| formula | symmetry | case | method | remark | result |
|---|---|---|---|---|---|
| pyrite-type P$_2$Pt | Pa$\bar{3}$, #205 | C$_\text{P}$ | r2SCAN with HSE06 band edges | further charges may be stable | transition level above valence band (+1/-1) 0.07 eV; transition level below conduction band (+1/-1) 1.61 eV |
| monoclinic Cs$_2$F$_7$Pb$_2$Tl | C2/m, #12 | - | r2SCAN meta-GGA | - | energy above hull 60 meV/atom; cohesive energy 3.78 eV/atom; density 6.15 g/cm³; formation energy with spin-orbit coupling -2.436 eV/atom |
| monoclinic Cs$_2$H$_2$Po | C2/c, #15 | - | r2SCAN+rVV10 | - | quadrupole coupling size (H) 0.214 MHz; highest NQR line (H) 0.161 MHz; field gradient Vzz (Po) -1.59 ×10²¹ V/m²; field gradient's asymmetry (Po) 0.22 |
| orthorhombic GeO | Pca2$_1$, #29 | - | r2SCAN meta-GGA | signs depend on the cell's orientation | second-harmonic coefficient (d33) 7.20 pm/V; second-harmonic coefficient (d32) 1.73 pm/V; second-harmonic coefficient (d31) -0.76 pm/V |
| orthorhombic B$_5$CaF$_3$O$_7$ | Cmc2$_1$, #36 | - | r2SCAN meta-GGA | - | distance to the next valence band 0.03 eV |
| RbNaFe2Cl6 | C2/c | - | r2SCAN+U+rVV10 | - | field gradient Vzz (Rb) 1.57 ×10²¹ V/m²; field gradient's asymmetry (Rb) 0.35; quadrupole coupling size (Rb) 5.07 MHz; highest NQR line (Rb) 2.59 MHz; field gradient Vzz (Na) 0.20 ×10²¹ V/m²; field gradient's asymmetry (Na) 0.76 |
| tetragonal As$_2$BiPd$_4$Sr | P4/mmm, #123 | - | r2SCAN meta-GGA | - | quadrupole coupling size (Bi) 178 MHz; highest NQR line (Bi) 29.7 MHz; field gradient Vzz (As) 14.4 ×10²¹ V/m²; field gradient's asymmetry (As) 0.00; quadrupole coupling size (As) 108 MHz; highest NQR line (As) 54.1 MHz |
| tetragonal Ir$_4$Mg$_3$Zr | P4/mmm, #123 | - | r2SCAN meta-GGA | - | energy of formation -0.6 eV per atom |